DFT results

* SbAsO4 (011) surface [P21/m], terminated by half a layer of O over AsO, half a layer of O and Sb, from the bulk band edges: r²SCAN+rVV10 VBM depth below vacuum 8.79 eV
* MgInGaTe4 [I-4], (001) surface, ending in half a plane of In over 2 Te, from the bulk band edges: DFT-HSE06 VBM depth below vacuum 5.42 eV